Computed values

According to r2SCAN+rVV10, K2AgBSe4 [P-1] has a density of 3.35 g/cm³ and a cohesive energy of 3.41 eV/atom.
According to r2SCAN, Cs2Sn5S11 [P1] (ISPIN = 1) has a density of 3.66 g/cm³ and a cohesive energy of 3.45 eV/atom.
According to r2SCAN, Zr2BAs [R-3m] has a density of 6.40 g/cm³, an energy above competing phases of 142 meV/atom, a cohesive energy of 6.12 eV/atom and a states at Fermi level of 0.20 per eV per atom.
At the r2SCAN level, hexagonal CoNiP [P-62m] shows a density of 7.81 g/cm³, an energy above competing phases of -20 meV/atom, a cohesive energy of 4.76 eV/atom and a states at Fermi level of 0.28 per eV per atom.
According to r2SCAN, Ru2CuAl [Fm-3m] has a density of 9.368 g/cm³, a mean distance to the nearest neighbour of 2.564 Å, a lattice constant a of 5.920 Å and a mean distance from the Ru site to its 12 nearest neighbours of 2.696 Å.
According to PBEsol, Cu3Au-type TiIr3 has a density of 18.42 g/cm³ and a states at Fermi level of 0.69 per eV per atom.
According to r2SCAN+U+rVV10, LiMnRuCl6 [P312] has a density of 3.31 g/cm³ and an energy above competing phases of 30 meV/atom.
According to r2SCAN, Na2LiSn [R-3m] has a density of 2.94 g/cm³, an energy above competing phases of 73 meV/atom, a cohesive energy of 1.97 eV/atom and a states at Fermi level of 0.35 per eV per atom.
According to r2SCAN, Th3Co2Si7 [Cmmm] has a density of 7.83 g/cm³, an energy above competing phases of 55 meV/atom, a cohesive energy of 5.62 eV/atom and a states at Fermi level of 0.29 per eV per atom.
At the r2SCAN+rVV10 level, CaPdH2 [P4/mmm] shows a density of 5.21 g/cm³, an energy above competing phases of 16 meV/atom, a cohesive energy of 3.45 eV/atom and a states at Fermi level of 0.25 per eV per atom.
At the r2SCAN+U level, Na2FeScO4 [P2/m] shows a density of 3.93 g/cm³ and an energy above competing phases of 12 meV/atom.
At the r2SCAN level, cubic perovskite SrFeO3 [Pm-3m] shows a density of 5.66 g/cm³, an energy above competing phases of -24 meV/atom, a cohesive energy of 5.28 eV/atom and a states at Fermi level of 0.17 per eV per atom. When it is measured, the density is 5.488 g/cm³ (perovskite, from unit-cell volume).
According to r2SCAN, NaBrCl4 [P4/mbm] has a density of 2.52 g/cm³, an energy above competing phases of 104 meV/atom and a cohesive energy of 1.92 eV/atom.
According to r2SCAN, NaZnBeF5 [C2/c] has a density of 3.51 g/cm³, an energy above competing phases of -8 meV/atom and a cohesive energy of 4.40 eV/atom.
At the r2SCAN+rVV10 level, Na2HgI4 [I-42m] shows a density of 4.46 g/cm³, an energy above competing phases of 78 meV/atom and a cohesive energy of 2.17 eV/atom.
According to PBE, SrPtGe [Pnma] has a density of 8.91 g/cm³, an energy above competing phases of 106 meV/atom, a cohesive energy of 4.42 eV/atom and a states at Fermi level of 0.52 per eV per atom.